DFT results

Formula; Space group; Method; Average Au Bader charge [e]; Average Al Bader charge [e]; Average Te Bader charge [e]
AuAlTe; C2/m; r2SCAN+rVV10; -1.49; 2.05; -0.57